Simulation summary

We ran DFT-r2SCAN on NbVW2 (F-43m) and found that its bulk modulus K is 248 GPa. When Ca3HfZr2N6 (C2/m) is calculated with r2SCAN shifted to the HSE06 gap, the computed absorption onset energy minus bandgap is 0.71 eV, the E_onset (direct absorption, α = 10/μm) is 2.26 eV, the α at 589 nm (direct transitions only) is 0.52 per μm and the ideal solar cell efficiency for a 0.5 μm thick absorber with direct absorption only is 12.4 %. We ran r2SCAN+rVV10 on BaAg3Te3 (P6_3/m) and found that its electric field gradient V_zz at Ag is -2.34 ×10²¹ V/m², its asymmetry parameter η of the Ag EFG tensor is 0.90, its electric field gradient V_zz at Ba is -2.78 ×10²¹ V/m², its asymmetry parameter η of the Ba EFG tensor is 0.00, its modulus of the barium nuclear quadrupole coupling e²Qq/h is 15.8 MHz and its highest pure quadrupole resonance frequency of barium is 7.92 MHz. We ran DFT-r2SCAN on Fe2Co (P-3m1) and found that its total magnetic moment per atom is 2.44 μB per atom. When VCrCoIr (Pmmm) is calculated with DFT-r2SCAN, the colour parameter L* is 83, the CIELAB red-green coordinate a* is 0.00, the colour coordinate b* is 1 and the C* is 1. We ran DFT-r2SCAN on a (001)-oriented surface of CaPdSi (P2_1/c) (terminated by Pd over Ca) and found that its specific surface energy is 1.25 J/m2. We ran PET-OMat-S (machine-learned potential) on Co2NiIn3 (P4/mmm) and found that its Hill shear modulus is 38.47 GPa, its aggregate Young's modulus Y (VRH) is 103.9 GPa, its elastic stiffness c11 is 138.4 GPa, its elastic stiffness c12 is 99.22 GPa, its elastic stiffness c13 is 106.4 GPa and its elastic stiffness c33 is 138.5 GPa. We ran r2SCAN+rVV10 on a (110)-oriented surface of chalcopyrite AgGaS2 (I-42d) and found that its specific surface energy is 0.59 J/m2. When gamma-TiAl (-1% uniaxial strain along [001]) is calculated with DFT-PBEsol, the softest optical mode frequency at q = 0 (negative if unstable) is 276.8 cm⁻¹. We ran r2SCAN+rVV10 on SrCu (P6_3/mmc) and found that its electric field gradient V_zz at Sr is -1.17 ×10²¹ V/m², its asymmetry parameter η of the Sr EFG tensor is 0.00, its modulus of the strontium nuclear quadrupole coupling e²Qq/h is 8.65 MHz and its highest pure quadrupole resonance frequency of strontium is 1.44 MHz. When CuFeSc2O5 (P-6m2) is calculated with r2SCANh, the formation energy is -2.75 eV/atom. We ran DFT-r2SCAN on Sc4GeP2 (Cmcm) and found that its bulk modulus K is 89 GPa. When a (001)-oriented surface of Ba2NdRuO6 (C2/m) (terminated by a half layer of Nd over O) is calculated with DFT-r2SCAN (remark: 4f levels left out), the computed surface bandgap E_g is 0.82 eV. When SrPt4ZnSb (R-3) is calculated with DFT-r2SCAN, the N(E_F) including spin-orbit coupling is 0.23 per eV per atom. When ScPdAuAl (F-43m) is calculated with DFT-r2SCAN, the 3d-projected local density of states at the Fermi level per eV per scandium atom is 0.72, the 4d-projected local density of states at the Fermi level per eV per palladium atom is 0.25, the 5d-projected local density of states at the Fermi level per eV per gold atom is 0.12 and the 3p-projected local density of states at the Fermi level per eV per aluminum atom is 0.45. When BaCa2Ag (P4/mmm) is calculated with DFT-r2SCAN, the average volume of barium atoms by Bader partitioning is 45.5 Å^3, the average volume of calcium atoms by Bader partitioning is 29.6 Å^3 and the average volume of silver atoms by Bader partitioning is 46.6 Å^3.